DFT results

* chalcopyrite MgSnAs2 (space group I-42d), temperature: 300: derived from AMSET without the carriers' screening of phonons (r²SCAN's bands fitted to HSE06's, with spin-orbit coupling), and from the phonons' Boltzmann equation (r²SCAN+rVV10) dimensionless figure of merit at 600 K, optimised over electron concentration, with the phonon thermal conductivity scaled from 300 K 0.080